Calculated properties

DFT (r2SCAN) run on CsHfF₅ [Pnma] finished: total magnetic moment = 0.00 μB per formula unit
r2SCAN+rVV10 run on Sr₂SiS₄ [Fddd] finished: total magnetic moment = 0.00 μB per formula unit
DFT (r2SCAN) run on Na₂CrOCl₅ [Cm] (remark: another spin order may be lower) finished: total magnetic moment = 1.00 μB per formula unit
DFT (r2SCAN) run on half-Heusler TiIrSb [F-43m] finished: total magnetic moment = 0.00 μB per formula unit
r2SCAN+rVV10 run on ZnSiSb2 [I-42d] finished: total magnetic moment = 0.00 μB per formula unit
WC run on CdNiSnSe₄ [I4̄] (remark: not the ground state) finished: total magnetic moment = 1.84 μB per formula unit
HSE03 run on CrPtPd₆ [P4/mmm] (remark: other calculations of this phase find no net moment) finished: total magnetic moment = 2.23 μB per formula unit
DFT (r2SCAN) run on HfRuGa [P-62m] finished: total magnetic moment = 0.00 μB per formula unit
DFT (r2SCAN) run on Sm₂MnN₂ [I4/mmm] (remark: 4f moments left out) finished: total magnetic moment = 0.00 μB per formula unit
DFT (r2SCAN) run on YReB2 [Pnma] finished: total magnetic moment = 0.00 μB per formula unit
DFT (r2SCAN) run on GdCo₂Ge₂ [I4/mmm] (remark: not the ground state) finished: total magnetic moment = 7.36 μB per formula unit
r2SCAN+rVV10 run on K₂BaSiTe₄ [P4̄2₁c] finished: total magnetic moment = 0.00 μB per formula unit